Calculated properties

the study of a defect in DD-RSH-CAM (with r2SCAN+rVV10's lattice and size correction) run on GeSCl2 in Pnna, Ga dopant on a Ge site finished: DD-RSH-CAM donor ionization energy = 3.94 eV, DD-RSH-CAM acceptor transition level of the defect relative to the valence band maximum = 2.28 eV, DD-RSH-CAM energy separation between the deepest defect level and the nearer of the VBM and CBM = 2.28 eV
a hydrogen-like model (on r2SCAN's band mass) run on MgSiAsP in I2_12_12_1, Li in an interstitial position (remark: a hydrogen-like estimate) finished: DD-RSH-CAM donor ionization energy = 0.04 eV, DD-RSH-CAM energy separation between the deepest defect level and the nearer of the VBM and CBM = 0.04 eV